- Mn$_{3}$CoIr$_{12}$ (No. 123): DFT (r2SCAN) formation energy -0.2 eV/atom
- C$_{6}$H$_{15}$BrN$_{2}$O$_{4}$ (No. 4): hybrid DFT (HSE06) calculated least direct gap 6.63 eV, calculated band gap with spin-orbit coupling 6.62 eV
- Sc$_{2}$W$_{3}$O$_{12}$ (No. 60), O self-interstitial (O$_\text{i}$), under the most favorable growth conditions for the defect: r2SCAN with HSE06 band edges (remark: further charges may be stable) formation energy with Fermi level in mid gap 2.28 eV
- In$_{3}$AlSe$_{6}$ (No. 146), -0.75% equibiaxial strain in (0001): SevenNet-0 (machine-learned potential) (remark: without LO-TO splitting) highest zone-center phonon frequency 249 cm-1
- Sm$_{2}$Cr$_{2}$C$_{3}$ (No. 12): DFT (r2SCAN) (remark: 4f moments left out) log moment slope with log volume 5.44, hydrostatic bulk modulus 144 GPa
- Cs$_{3}$Cu$_{3}$P$_{2}$ (No. 166): hybrid DFT (HSE06) calculated least direct gap 2.04 eV, calculated band gap with spin-orbit coupling 1.87 eV
- BaCuCrF$_{7}$ (No. 5): r2SCAN+U formation energy -3.1 eV/atom
- amorphous HfSiO4, Ta on Hf's site, mean over sites: hybrid DFT (HSE06) (remark: this method missed its lab check; a learned potential made the glass) vertical level above valence band (charge 0 to +1) 3.03 eV, vertical level below conduction band (charge 0 to +1) 2.91 eV, vertical level above valence band (charge -1 to 0) 3.29 eV, vertical level below conduction band (charge -1 to 0) 2.65 eV
- Na2Cd(SO4)2·2H2O (P21/c): DFT (r2SCAN) elastic constant (C46) -1.8 GPa
- Sc$_{4}$Te$_{5}$S (No. 12): hybrid DFT (HSE06) calculated band gap with spin-orbit coupling 0.00 eV
- Zr$_{2}$Si (001) on top of NbP (001): r2SCAN+rVV10 shortest distance across 2.78 Å
- CaAl$_{4}$ (No. 139), (101) slab, outermost layer Ca, subsurface Al: DFT (r2SCAN) work function 2.6 eV
- W3InO9 (P6mm): optB88-vdW density of states within about 0.4 eV of the Fermi level 0.186 states/eV per atom
- ZrFeRhAl (F-43m): DFT (r2SCAN) calculated band gap 0.3 eV
- Y$_{3}$MgAlS$_{7}$ (No. 173), calculated at 300 K: DFT (r2SCAN) cubic forces at classical thermal displacements percent of harmonic 17, four phonon percent of heat carrying phonons scattering 4, tunnelling percent of conductivity 14
- PtAgAu2 (P4/mmm): DFT (r2SCAN) volume 17 Å³/atom
- Cs$_{3}$MgInSn$_{3}$ (No. 6): DFT (r2SCAN) density 3.97 g/cm³, energy above competing phases 32 meV/atom, cohesive energy 2.31 eV/atom
- LaNiSiN (No. 129): DFT-LDA density of states within about 0.2 eV of the Fermi level 0.476 states/eV per atom
- TaFeGe (No. 129): DFT (r2SCAN) Neel temperature 1470 K, mean field temperature 2420 K, Curie Weiss temperature 2240 K, magnon bandwidth 878 meV
- BaSr3Hg4In4 (Pm): DFT (PBEsol) (remark: without LO-TO splitting) highest zone-center phonon frequency 140 cm-1
- WO$_{2}$F$_{2}$ (No. 63), calculated at 300 K: r2SCAN+rVV10 frequency below which heat is carried in 100 nm grains (50%) 109 cm-1, frequency below which heat is carried in 100 nm grains (90%) 376 cm-1
- Cu$_{4}$Mo$_{5}$O$_{17}$ (No. 2), (001) slab, outermost layer Cu, subsurface O, a half layer of O and O: DFT (r2SCAN) outer atoms move out from slab middle (Cu) -0.51 Å
- La$_{3}$Ni$_{8}$Rh (No. 166): DFT (r2SCAN) states at the Fermi level per eV per atom of its element (La 5d) 0.30, states at the Fermi level per eV per atom of its element (La 4f) 0.039, states at the Fermi level per eV per atom of its element (Ni 3d) 0.56, states at the Fermi level per eV per atom of its element (Rh 4d) 0.32
- C$_{24}$H$_{20}$Mn$_{3}$N$_{10}$O$_{10}$ (No. 2): r2SCAN+rVV10 calculated least direct gap 1.58 eV